Crystal & Symmetry & Functional & Result \\
\hline
RbCdScN$_2$ & #115 & LDA & cell volume V (5 atoms) 99.41 Å³ \\
CaAuP & #119 & HSE06 & unit cell volume (12 atoms) 256.5 Å³; volume per atom 21.37 Å³ \\